Calculated properties

Cr on Ta's site in Ta3N5 [Cmcm] (site 8f at 0 0.13 0.56, in equilibrium with the phases into which the crystal would decompose) was studied in r2SCAN with HSE06 band edges, where its energy of formation for net charge +1 with the electron chemical potential at the VBM equals 1.89 eV, its energy of formation for net charge 0 with the electron chemical potential at the VBM equals 2.66 eV, its energy of formation for net charge -1 with the electron chemical potential at the VBM equals 3.66 eV and its energy of formation for net charge -2 with the electron chemical potential at the VBM equals 4.96 eV. Within r2SCAN with HSE06 band edges, a vacancy on the Zn sublattice in spinel ZnIn2O4 [Fd-3m, cubic] (in the growth that favours it most) is found to have an energy of formation for net charge +4 with the electron chemical potential at the VBM of 2.23 eV, an energy of formation for net charge +2 with the electron chemical potential at the VBM of 2.98 eV, an energy of formation for net charge -1 with the electron chemical potential at the VBM of 6.29 eV and an energy of formation for net charge -2 with the electron chemical potential at the VBM of 7.79 eV. The H interstitial in CuAu-type InGaAs2 (in the growth that favours it most) was studied in r2SCAN+rVV10 with HSE06 band edges (remark: further charges may be stable), where its energy of formation for net charge +1 with the electron chemical potential at the VBM equals 1.39 eV and its energy of formation for net charge -1 with the electron chemical potential at the VBM equals 2.75 eV. Within r2SCAN with HSE06 band edges, interstitial H in Cd2SnGeP4 [I-4] (in the growth that favours it most) (remark: further charges may be stable) is found to have an energy of formation for net charge +1 with the electron chemical potential at the VBM of 0.55 eV and an energy of formation for net charge -1 with the electron chemical potential at the VBM of 3.17 eV. Within r2SCAN with HSE06 band edges, the H interstitial in SrMgGe [Pnma, orthorhombic] (in the growth that favours it most) is found to have an energy of formation for net charge +1 with the electron chemical potential at the VBM of 1.02 eV, an energy of formation for net charge 0 with the electron chemical potential at the VBM of 0.84 eV and an energy of formation for net charge -1 with the electron chemical potential at the VBM of 0.85 eV. Within r2SCAN+rVV10 with HSE06 band edges, a Gd-for-W substitution in WMoSe4 [P-6m2, hexagonal] (in the growth that favours it most) (remark: further charges may be stable) is found to have an energy of formation for net charge 0 with the electron chemical potential at the VBM of 4.03 eV. Within r2SCAN with HSE06 band edges, Fe on Al's site in delafossite AgAlO2 [R-3m] (in equilibrium with the phases into which the crystal would decompose) is found to have an energy of formation for net charge -1 with the electron chemical potential at the VBM of 3.18 eV. The H interstitial in K2TeI6 [P2_1/c, monoclinic] (in the growth that favours it most) was studied in r2SCAN+rVV10 with HSE06 band edges, where its energy of formation for net charge +1 with the electron chemical potential at the VBM equals 0.51 eV, its energy of formation for net charge 0 with the electron chemical potential at the VBM equals 1.70 eV and its energy of formation for net charge -1 with the electron chemical potential at the VBM equals 3.17 eV. A vacancy on the Te sublattice in BiTeO4 [C2, monoclinic] (site 4c at 0.23 0.63 0.64, in the growth that favours it most) was studied in r2SCAN with HSE06 band edges (remark: further charges may be stable), where its energy of formation for net charge +1 with the electron chemical potential at the VBM equals 4.43 eV, its energy of formation for net charge 0 with the electron chemical potential at the VBM equals 5.73 eV, its energy of formation for net charge -1 with the electron chemical potential at the VBM equals 6.98 eV and its energy of formation for net charge -2 with the electron chemical potential at the VBM equals 8.96 eV. Within r2SCAN+rVV10 with HSE06 band edges, a vacancy on the Ag sublattice in AgP15 [P-1, triclinic] (in the growth that favours it most) is found to have an energy of formation for net charge 0 with the electron chemical potential at the VBM of 1.15 eV and an energy of formation for net charge -1 with the electron chemical potential at the VBM of 1.27 eV. Within r2SCAN with HSE06 band edges, the H interstitial in wurtz-kesterite Li2ZnSnSe4 (in the growth that favours it most) (remark: further charges may be stable) is found to have an energy of formation for net charge +1 with the electron chemical potential at the VBM of 0.27 eV and an energy of formation for net charge -1 with the electron chemical potential at the VBM of 3.61 eV. Within r2SCAN with HSE06 band edges, a Ni-for-Ti substitution in Pb2ZrTiO6 [R3m, rhombohedral] (in the growth that favours it most) is found to have an energy of formation for net charge +1 with the electron chemical potential at the VBM of 1.75 eV, an energy of formation for net charge 0 with the electron chemical potential at the VBM of 1.62 eV, an energy of formation for net charge -1 with the electron chemical potential at the VBM of 2.67 eV, an energy of formation for net charge -2 with the electron chemical potential at the VBM of 3.77 eV and an energy of formation for net charge -3 with the electron chemical potential at the VBM of 7.92 eV. Interstitial H in HgGa4Sb4Te [R3m] (in the growth that favours it most) was studied in r2SCAN+rVV10 with HSE06 band edges, where its energy of formation for net charge +1 with the electron chemical potential at the VBM equals 1.50 eV and its energy of formation for net charge -1 with the electron chemical potential at the VBM equals 2.05 eV. Within r2SCAN with HSE06 band edges, F on O's site in Ca3WO6 [R-3] (site 18f at 0.03 0.19 0.4, in the growth that favours it most) (remark: further charges may be stable) is found to have an energy of formation for net charge +1 with the electron chemical potential at the VBM of -2.99 eV and an energy of formation for net charge 0 with the electron chemical potential at the VBM of 0.65 eV. A Mn-for-Cd substitution in HgCd3Cl8 [R-3m, rhombohedral] (in equilibrium with the phases into which the crystal would decompose) was studied in r2SCAN+rVV10 with HSE06 band edges, where its energy of formation for net charge +2 with the electron chemical potential at the VBM equals -1.64 eV, its energy of formation for net charge -2 with the electron chemical potential at the VBM equals 7.04 eV and its energy of formation for net charge -3 with the electron chemical potential at the VBM equals 11.67 eV. Sb vacancy in BiSbTe3 [P2/m] (in the growth that favours it most) was studied in r2SCAN+rVV10 with HSE06 band edges (remark: further charges may be stable), where its energy of formation for net charge +1 with the electron chemical potential at the VBM equals 1.06 eV and its energy of formation for net charge -3 with the electron chemical potential at the VBM equals 1.27 eV. A Cr-for-Zn substitution in Zn3Mo2O9 [P2_1/m, monoclinic] (site 2a at 0 0 0, in the growth that favours it most) was studied in r2SCAN with HSE06 band edges (remark: further charges may be stable), where its energy of formation for net charge +2 with the electron chemical potential at the VBM equals -2.75 eV, its energy of formation for net charge +1 with the electron chemical potential at the VBM equals -2.14 eV and its energy of formation for net charge 0 with the electron chemical potential at the VBM equals 1.31 eV. The H interstitial in columbite-type MgV2O6 (in the growth that favours it most) was studied in r2SCAN with HSE06 band edges, where its energy of formation for net charge +1 with the electron chemical potential at the VBM equals -2.08 eV, its energy of formation for net charge 0 with the electron chemical potential at the VBM equals 0.54 eV and its energy of formation for net charge -1 with the electron chemical potential at the VBM equals 5.09 eV. A vacancy on the Ge sublattice in Ge2SiAs3 [C2/m, monoclinic] (site 4i at 0.26 0 0.7, in the growth that favours it most) was studied in r2SCAN+rVV10 with HSE06 band edges (remark: further charges may be stable), where its energy of formation for net charge -1 with the electron chemical potential at the VBM equals 1.97 eV, its energy of formation for net charge -2 with the electron chemical potential at the VBM equals 3.16 eV and its energy of formation for net charge -3 with the electron chemical potential at the VBM equals 5.07 eV. The H interstitial in orthorhombic Zr3N4 (in the growth that favours it most) was studied in r2SCAN with HSE06 band edges, where its energy of formation for net charge +1 with the electron chemical potential at the VBM equals -0.29 eV and its energy of formation for net charge -1 with the electron chemical potential at the VBM equals 3.28 eV. Within r2SCAN with HSE06 band edges, antisite Mg on the Ti sublattice in Mg4TiN4 [P-1, triclinic] (in the growth that favours it most) (remark: further charges may be stable) is found to have an energy of formation for net charge 0 with the electron chemical potential at the VBM of 3.23 eV, an energy of formation for net charge -1 with the electron chemical potential at the VBM of 4.12 eV and an energy of formation for net charge -2 with the electron chemical potential at the VBM of 5.81 eV. Within r2SCAN with HSE06 band edges, a Ge-for-P substitution in LaSiP3 [P2_1/c, monoclinic] (site 4e at 0.16 0.06 0.46, in the growth that favours it most) is found to have an energy of formation for net charge +1 with the electron chemical potential at the VBM of 0.64 eV, an energy of formation for net charge 0 with the electron chemical potential at the VBM of 0.89 eV and an energy of formation for net charge -1 with the electron chemical potential at the VBM of 1.34 eV. A Sn-for-As substitution in LaAs2 [Cc, monoclinic] (site 4a at 0.31 0.03 0.68, in the growth that favours it most) was studied in r2SCAN with HSE06 band edges, where its energy of formation for net charge -1 with the electron chemical potential at the VBM equals 1.59 eV. A Si-for-Sb substitution in Ba4Sb6O19 [I23, cubic] (in the growth that favours it most) was studied in r2SCAN with HSE06 band edges (remark: further charges may be stable), where its energy of formation for net charge 0 with the electron chemical potential at the VBM equals 2.88 eV and its energy of formation for net charge -1 with the electron chemical potential at the VBM equals 4.25 eV. An Er-for-Sr substitution in Sr2Al6O11 [Pnnm, orthorhombic] (site 4g at 0.04 0.15 0, in the growth that favours it most) was studied in r2SCAN with HSE06 band edges (remark: further charges may be stable), where its energy of formation for net charge +1 with the electron chemical potential at the VBM equals -2.63 eV and its energy of formation for net charge -1 with the electron chemical potential at the VBM equals 8.68 eV. Within r2SCAN with HSE06 band edges, a F interstitial in rhombohedral LaOF (in the growth that favours it most) is found to have an energy of formation for net charge -1 with the electron chemical potential at the VBM of 2.84 eV. Within r2SCAN with HSE06 band edges, a N-for-O substitution in cubic Sc2O3 [Ia-3, cubic] (in the growth that favours it most) (remark: further charges may be stable) is found to have an energy of formation for net charge +3 with the electron chemical potential at the VBM of -1.88 eV, an energy of formation for net charge +2 with the electron chemical potential at the VBM of -0.88 eV, an energy of formation for net charge +1 with the electron chemical potential at the VBM of 0.80 eV, an energy of formation for net charge 0 with the electron chemical potential at the VBM of 2.39 eV and an energy of formation for net charge -1 with the electron chemical potential at the VBM of 4.54 eV. The H interstitial in MgHgS2 [P3m1, trigonal] (in the growth that favours it most) was studied in r2SCAN with HSE06 band edges, where its energy of formation for net charge +1 with the electron chemical potential at the VBM equals 0.07 eV, its energy of formation for net charge 0 with the electron chemical potential at the VBM equals 1.78 eV and its energy of formation for net charge -1 with the electron chemical potential at the VBM equals 3.58 eV. A Zr-for-Lu substitution in Lu3ScO6 [R-3, rhombohedral] (in the growth that favours it most) was studied in r2SCAN with HSE06 band edges, where its energy of formation for net charge +1 with the electron chemical potential at the VBM equals -4.32 eV, its energy of formation for net charge 0 with the electron chemical potential at the VBM equals 0.70 eV, its energy of formation for net charge -1 with the electron chemical potential at the VBM equals 6.42 eV, its energy of formation for net charge -2 with the electron chemical potential at the VBM equals 12.27 eV and its energy of formation for net charge -3 with the electron chemical potential at the VBM equals 18.32 eV. Within r2SCAN with HSE06 band edges, a K-for-Ba substitution in BaLa2Sc2O7 [P4_2/mnm, tetragonal] (in the growth that favours it most) is found to have an energy of formation for net charge +1 with the electron chemical potential at the VBM of 1.18 eV, an energy of formation for net charge 0 with the electron chemical potential at the VBM of 1.17 eV and an energy of formation for net charge -1 with the electron chemical potential at the VBM of 1.92 eV. Within r2SCAN with HSE06 band edges, Ga on Ta's site in wolframite-type GaTaO4 [P2/c] (in the growth that favours it most) (remark: further charges may be stable) is found to have an energy of formation for net charge +3 with the electron chemical potential at the VBM of 0.20 eV, an energy of formation for net charge +2 with the electron chemical potential at the VBM of 1.30 eV, an energy of formation for net charge +1 with the electron chemical potential at the VBM of 2.53 eV, an energy of formation for net charge 0 with the electron chemical potential at the VBM of 3.72 eV, an energy of formation for net charge -1 with the electron chemical potential at the VBM of 4.71 eV and an energy of formation for net charge -2 with the electron chemical potential at the VBM of 6.49 eV.